## CsYbInSe3 [Cmcm, No. 63]
r2SCAN+rVV10 results
main component Vzz of the EFG tensor at Cs: 3.74 ×10²¹ V/m²
EFG asymmetry parameter η at the Cs site: 0.22
size of the Cs NMR quadrupolar coupling CQ: 0.310 MHz
highest pure quadrupole resonance frequency of cesium: 0.066 MHz
main component Vzz of the EFG tensor at In: -10.3 ×10²¹ V/m²
EFG asymmetry parameter η at the In site: 0.44

## Ti2Al [P6_3/mmc, No. 194]
r²SCAN results
interband contribution to ε2 at 0.5 eV: 26
interband contribution to ε2 at 0.75 eV: 22
interband contribution to ε2 at 1 eV: 28
interband contribution to ε2 at 1.25 eV: 28
interband contribution to ε2 at 1.5 eV: 24
interband contribution to ε2 at 2 eV: 24